Calculated properties

| compound | symmetry | functional | result |
|---|---|---|---|
| wurtzite HgS | P63mc | r2SCAN+rVV10 | solar-weighted absorptance of an optically thick sample 75 %; visible light transmittance of a 10 nm film 65 %; hyperbolic bandwidth 0.00 eV; ⟨ε2^inter⟩ (800–2500 nm) 3.0 |
| 1T-VS2 | P-3m1 | r2SCAN+rVV10 | solar-weighted absorptance of an optically thick sample 57 %; visible light transmittance of a 10 nm film 36 %; hyperbolic bandwidth 0.00 eV; ⟨ε2^inter⟩ (800–2500 nm) 23 |
| Ba3Ag2Zn2Sb4 | P-3m1 | r2SCAN+rVV10 | solar-weighted absorptance of an optically thick sample 60 %; visible light transmittance of a 10 nm film 25 %; hyperbolic bandwidth 0.00 eV; ⟨ε2^inter⟩ (800–2500 nm) 1.2 |
| AuSbO3 | C2/m | r2SCAN | solar-weighted absorptance of an optically thick sample 86 %; visible light transmittance of a 10 nm film 93 %; hyperbolic bandwidth 0.00 eV; ⟨ε2^inter⟩ (800–2500 nm) 0.18 |
| CePdP | P63/mmc | r2SCAN | solar-weighted absorptance of an optically thick sample 55 %; visible light transmittance of a 10 nm film 27 %; hyperbolic bandwidth 0.00 eV; ⟨ε2^inter⟩ (800–2500 nm) 6.7 |
| Ba2V2O5 | P4/mmm | r2SCAN+U | solar-weighted absorptance of an optically thick sample 83 %; visible light transmittance of a 10 nm film 89 %; hyperbolic bandwidth 0.00 eV; ⟨ε2^inter⟩ (800–2500 nm) 4.3 |
| KNpB12 | Fm-3m | r2SCAN | solar-weighted absorptance of an optically thick sample 69 %; visible light transmittance of a 10 nm film 53 %; ⟨ε2^inter⟩ (800–2500 nm) 3.6 |
| Ti3Ru4Si | R-3m | r2SCAN | solar-weighted absorptance of an optically thick sample 42 %; visible light transmittance of a 10 nm film 10 %; hyperbolic bandwidth 0.00 eV; ⟨ε2^inter⟩ (800–2500 nm) 8.4 |
| Ca2AuZn2P3 | P63/mmc | r2SCAN | solar-weighted absorptance of an optically thick sample 66 %; visible light transmittance of a 10 nm film 42 %; hyperbolic bandwidth 0.00 eV; ⟨ε2^inter⟩ (800–2500 nm) 2.2 |